According to PBEsol+DMFT, tetragonal CoPdAs (P4/nmm, No. 129) (on the lattice of CoCuAs) has a largest long-lived d-shell local moment in the paramagnetic state of 0.072 μ_B, a highest instantaneous on-site magnetic moment of the d electrons of 1.369 μ_B and a mass enhancement m*/m of 1.229.